{"compound": "Sc₄Cr₅WO₂₄", "space_group": "Cmm2", "method": "DFT (r2SCAN)", "density [g/cm³]": 3.43, "formation energy with respect to competing phases [meV per atom]": 31, "atomisation energy per atom [eV/atom]": 5.65}